Simulation summary

We ran vdW-DF-cx on K₄Na₃LiS₂Se₂ [Fmm2] and found that its conventional cell volume is 1275 Å³, its number of formula units Z is 4 and its volume per atom is 26.56 Å³.

When YNbO₄ (yttrium orthoniobate) [P2/c] is calculated with SevenNet-l3i5 (machine-learned potential), the conventional cell volume (12 atoms) is 152.1 Å³ and the volume per atom is 12.67 Å³.

We ran MS1 on scandium indium gallium nitride (Sc₂InGa₂N₅) [I4mm] and found that its conventional cell volume is 223.3 Å³ and its number of atoms in the cell is 20.

When vanadium chromium boride (V₂CrB₆) [P6/mmm] is calculated with PBEsol, the conventional cell volume (Z = 1) is 68.31 Å³ and the volume per atom is 7.590 Å³.

We ran RPBE on Ga₃P₂Sb [I4̄m2] and found that its conventional cell volume (12 atoms) is 295.1 Å³ and its volume per atom is 24.59 Å³.

We ran PBEsol on hexagonal zirconium(II) oxide [P6̄2m] and found that its conventional cell volume is 75.06 Å³, its number of atoms in the cell is 6 and its volume per atom is 12.51 Å³.

We ran PET-MAD-S 1.6 (machine-learned potential) on intermetallic Cd₂PtAg [P4/mmm] and found that its conventional cell volume is 71.88 Å³, its number of formula units Z is 1 and its volume per atom is 17.97 Å³.

We ran HSEsol on mercury beryllium sulfide (HgBeS₂) [I4̄2d] and found that its conventional cell volume is 297.9 Å³ and its number of atoms in the cell is 16.

We ran PBE on Pt (platinum) and found that its conventional cell volume (4 atoms) is 62.55 Å³.

We ran r2SCAN on Rh6CuIn5 [Cmmm] and found that its conventional cell volume is 379.7 Å³ and its number of atoms in the cell is 24.

When intermetallic CaTi₂Ir₃ [P4/mmm] is calculated with PBEsol, the conventional cell volume (6 atoms) is 97.12 Å³.

We ran r2SCAN on YFeSi [P-62m] and found that its conventional cell volume (9 atoms) is 164.7 Å³.

We ran r2SCAN on intermetallic FeNiPt₆ [P4/mmm] and found that its conventional cell volume is 115.8 Å³ and its number of formula units Z is 1.

We ran TPSS on ZnSnN₂ (zinc tin nitride) [P3m1] and found that its conventional cell volume (Z = 1) is 55.78 Å³ and its volume per atom is 13.95 Å³.

We ran r2SCAN+D4 on Ga(BH₄)Cl₂ [P2₁/m] and found that its conventional cell volume is 263.4 Å³ and its number of formula units Z is 2.

We ran r2SCAN+rVV10 on intermetallic RuNi [P3m1] and found that its conventional cell volume is 72.52 Å³, its number of formula units Z is 3 and its volume per atom is 12.09 Å³.

When In₂Al₂PSb₃ [P4̄m2] is calculated with r2SCAN, the conventional cell volume is 238.9 Å³ and the number of formula units Z is 1.

We ran LDA on CoIrNi2Si8 [C2/m] and found that its conventional cell volume (24 atoms) is 317.7 Å³.

We ran PET-OMat-S (machine-learned potential) on titanium tantalum niobium carbide (Ti₃TaNb₂C₆) [P2/m] and found that its conventional cell volume (12 atoms) is 129.7 Å³ and its volume per atom is 10.81 Å³.

We ran PBE on intermetallic KMgBi [P4/nmm] and found that its conventional cell volume is 206.3 Å³ and its number of formula units Z is 2.

When Nb2SiP [P4mm] is calculated with PBEsol, the conventional cell volume is 61.12 Å³ and the number of atoms in the cell is 4.

We ran PBEsol on intermetallic PtAgCu₂ [P2] and found that its conventional cell volume (Z = 2) is 109.6 Å³.

We ran MACE-MPA-0 (machine-learned potential) on barium silver niobium sulfide (BaAg₂NbS₄) [I222] (remark: doubtful: it relaxed to a cell whose proportions differ from the given one's by over 8%) and found that its conventional cell volume (16 atoms) is 402.9 Å³ and its volume per atom is 25.18 Å³.

When BaSb₂Co₂O₇ [C2] is calculated with PBE+U, the conventional cell volume is 445.0 Å³ and the number of atoms in the cell is 24.

We ran HSE06 on Sr₂GaTaO₆ (strontium gallium tantalate) [I4/m] and found that its conventional cell volume is 244.8 Å³ and its number of atoms in the cell is 20.

When Nb4AsP3 [Pmm2] is calculated with HSE06, the conventional cell volume (8 atoms) is 128.4 Å³.

We ran MACE-MPA-0 (machine-learned potential) on intermetallic Cs₄RbKBi₂ [P6̄m2] and found that its conventional cell volume is 452.8 Å³, its number of atoms in the cell is 8 and its volume per atom is 56.60 Å³.

We ran HSE06 on Hf₃ZrC₂N₂ [P4/mmm] and found that its conventional cell volume is 96.89 Å³ and its number of atoms in the cell is 8.

When RbGeCl₃ (rubidium germanium trichloride) [R3m] is calculated with r2SCAN+rVV10, the conventional cell volume (hexagonal axes, 15 atoms) is 442.2 Å³.

We ran r2SCAN on barium lanthanum aluminum nitride (BaLa₉Al₂N₈) [P4mm] and found that its conventional cell volume is 413.8 Å³ and its number of atoms in the cell is 20.

When cerium osmium boride (CeOs₄B₄) [P4₂/n] is calculated with PBE, the conventional cell volume is 230.6 Å³ and the number of atoms in the cell is 18.

When promethium technetium oxide (Pm₆TcO₁₂) [R3̄] is calculated with r2SCAN, the conventional cell volume (hexagonal axes, 57 atoms) is 842.5 Å³.